Formula & Symmetry & Functional & Result \\
\hline
Nb$_3$Pd$_4$C$_3$ & Pbcm & DFT-r2SCAN & volume of the conventional unit cell 1026 Å³; number of atoms in the cell 80 \\
YCrGe2 & Cmcm & DFT-PBEsol & volume of the conventional unit cell 306.9 Å³; number of atoms in the cell 16; volume per atom 19.18 Å³ \\
C$_8$H$_{10}$Br$_2$CdN$_6$O$_2$ & P-1 & r2SCAN+rVV10 & volume of the conventional unit cell (Z = 2) 651.9 Å³ \\
LiMn6In2Sn4 & Amm2 & DFT-r2SCAN & volume of the conventional unit cell (Z = 2) 495.8 Å³ \\